DFT results

[r2SCAN+rVV10] Tl2Zn2PuTe4 (C2/m): unit cell volume (Z = 2) = 557.6 Å³
[DFT (r2SCAN)] orthorhombic GdRhSb (Pnma, #62): unit cell volume (12 atoms) = 259.1 Å³, volume per atom = 21.59 Å³